First-principles data

La2Bi (I4/mmm); r2SCAN+rVV10; net moment per formula unit: 0.94 μB
half-Heusler MgPdSb (F-43m); r2SCAN+rVV10; net moment per formula unit: 0.00 μB
HfGeCl6 (R3); DFT-r2SCAN; net moment per formula unit: 0.00 μB
Zr12P13Se11 (Pmm2); r2SCAN+rVV10; net moment per formula unit: 0.00 μB
BiMnIn2S6 (P-1); DFT-r2SCAN; net moment per formula unit: 0.00 μB
Li2BiIO5 (P1); DFT-r2SCAN; net moment per formula unit: 0.00 μB
CaGaSiN3 (Cc); DFT-HSE06; net moment per formula unit: 0.00 μB
Cr4GaB4 (Pmmm); DFT-r2SCAN; net moment per formula unit: 0.00 μB
PrCo2Si2 (I4/mmm); LDA+U (remark: other calculations of this phase find no net moment); net moment per formula unit: 0.74 μB
Mn2Al3In (Fmmm); AM05 (remark: another spin order may be lower); net moment per formula unit: 2.90 μB
Fe3SnGe (R3m); optB86b-vdW (remark: another spin order may be lower); net moment per formula unit: 5.82 μB
Rb2KTbF6 (R3); DFT-PBEsol (remark: 4f moments left out); net moment per formula unit: 0.00 μB
CoNi2Cu (I-4m2); DFT-PBEsol (remark: another spin order may be lower); net moment per formula unit: 2.75 μB
LiBi2FeS5 (P2/m); DFT-r2SCAN; net moment per formula unit: 0.00 μB
KDyO2 (R-3m); PBEsol+SOC (remark: other calculations of this phase find no net moment); net moment per formula unit: 4.91 μB
LiSr6CoTa4O18 (P-3); r2SCAN+rVV10; net moment per formula unit: 0.00 μB